Computed values

DFT-PBEsol gives LaLi5F8 (I-4m2) (remark: doubtful: the cell is unstable against strain in DFT) a stiffness matrix element C11 of 102.3 GPa, a stiffness matrix element C12 of 36.36 GPa, a stiffness matrix element C13 of 54.77 GPa, a stiffness matrix element C33 of 126.9 GPa and a stiffness matrix element C44 of 28.03 GPa.
DFT-PBE predicts that inverse spinel Fe2TiO4 (Imma) (remark: in the model cell's axes, which needn't be the real crystal's) has a stiffness matrix element C11 of 204 GPa, a stiffness matrix element C12 of 116 GPa, a stiffness matrix element C13 of 131 GPa, a stiffness matrix element C33 of 212 GPa, a stiffness matrix element C44 of 39.4 GPa and a stiffness matrix element C66 of 27.2 GPa.
AM05 gives W5B21 (P63/m) (remark: in the model cell's axes, which needn't be the real crystal's) a stiffness matrix element C11 of 635 GPa, a stiffness matrix element C12 of 117 GPa, a stiffness matrix element C13 of 156 GPa, a stiffness matrix element C33 of 561 GPa, a stiffness matrix element C44 of 274 GPa and a stiffness matrix element C66 of 259 GPa.
DFT-PBEsol gives Rb5LiSOTe (P4mm) a stiffness matrix element C11 of 27.05 GPa, a stiffness matrix element C12 of 5.46 GPa, a stiffness matrix element C13 of 11.14 GPa, a stiffness matrix element C33 of 26.92 GPa and a stiffness matrix element C44 of -1.72 GPa.
PET-OMat-S (machine-learned potential) predicts that BAlNAs (R3m) has a stiffness matrix element C11 of 158.8 GPa, a stiffness matrix element C12 of 117.1 GPa, a stiffness matrix element C13 of 10.42 GPa, a stiffness matrix element C33 of 189.7 GPa and a stiffness matrix element C44 of -249.2 GPa.